First-principles data

Q: What does HSE06, corrected for spin-orbit coupling give for KLuW (space group C2/c, No. 15)?
A: The energy of formation is -2.55 eV per atom.

Q: What does GGA-PBEsol give for YScS4 (space group P-1)?
A: The volume is 20.5 Å³ per atom.

Task: estimate the r2SCAN with HSE06's shift result for amorphous Se55Sb27As18 (remark: a learned potential made the glass; this method failed a lab check: Tauc gap, between like materials).
Answer: theoretical Tauc gap 1.291 eV

Q: What does r2SCAN+U shifted to the HSE06 gap give for bismuth nickelate (space group P-1, No. 2)?
A: The refractive index at 589 nm (at 17° from a) is 2.97, the refractive index at 589 nm (at 13° from c) is 3.26 and the refractive index at 589 nm (at 17° from b) is 3.43.